Simulation summary

| crystal | symmetry | method | result |
|---|---|---|---|
| CeKBr<sub>3</sub> | C2/m, no. 12 | r²SCAN+U | m<sub>h</sub>* (∥ b) 4.0 m_0; hole band mass in a direction inclined at 6° to [100] 4.5 m_0; hole eff. mass (6° from ab-plane normal) 26 m_0 |
| Rb5TaS4F2 | Amm2 | r²SCAN+rVV10 | m<sub>h</sub>* (∥ b) 2.9 m_0; hole effective mass along [001] 12 m_0 |
| NpH<sub>2</sub>Br<sub>6</sub> | Pnnm, no. 58 | r²SCAN+rVV10 | m<sub>h</sub>* (∥ b) 4.5 m_0; hole effective mass along [100] 16 m_0 |
| Nb<sub>3</sub>Y<sub>11</sub>O<sub>24</sub> | P1, no. 1 | DFT (r2SCAN) | m<sub>h</sub> at 16° to the (100) plane normal 4.6 m_0; hole effective mass at 15° from [01−1] 14 m_0; hole effective mass at 15° from [111] 20 m_0 |
| Bi<sub>2</sub>Y<sub>4</sub>S<sub>9</sub> | P-3c1, no. 165 | r²SCAN+rVV10 | valence-band hole effective mass within the ab plane 0.83 m_0; hole effective mass along [001] 0.64 m_0 |
| HgCuSCl | Pmma, no. 51 | r²SCAN+rVV10 | m<sub>h</sub>* (∥ b) 0.41 m_0; hole effective mass along [100] 4.9 m_0; hole effective mass along [001] 16 m_0 |
| C10H10O6 | C2/c | r²SCAN+rVV10 | hole eff. mass (3° from ab-plane normal) 1.7 m_0; hole band mass in a direction inclined at 3° to [100] 5.7 m_0; m<sub>h</sub>* (∥ b) 7.3 m_0 |
| C14H10 | P21 | r²SCAN+rVV10 | m<sub>h</sub>* (∥ b) 2.0 m_0; hole band mass in a direction inclined at 2° to [100] 2.1 m_0; hole eff. mass (2° from ab-plane normal) 5.7 m_0 |
| europium hydride bromide (EuHBr) | P4/nmm, no. 129 | DFT (r2SCAN) | valence-band hole effective mass within the ab plane 36 m_0 |
| VKBr<sub>4</sub> | P-1, no. 2 | r²SCAN+U+rVV10 | hole band mass in a direction inclined at 3° to [100] 1.6 m_0; hole eff. mass (5° from ab-plane normal) 3.8 m_0; hole effective mass at 18° from the b axis 9.3 m_0 |
| PdLa<sub>6</sub>Cl<sub>11</sub> | C2/m, no. 12 | r²SCAN+rVV10 | hole effective mass along [001] 0.90 m_0; effective hole mass m<sub>h</sub> along the reciprocal axis a* 7.4 m_0; m<sub>h</sub>* (∥ b) 23 m_0 |
| RbBSe<sub>3</sub> | P2<sub>1</sub>/c, no. 14 | r²SCAN+rVV10 | m<sub>h</sub> at 7° to the (100) plane normal 0.92 m_0; m<sub>h</sub>* (∥ b) 1.1 m_0; effective mass of holes at 7° to the c-axis 2.4 m_0 |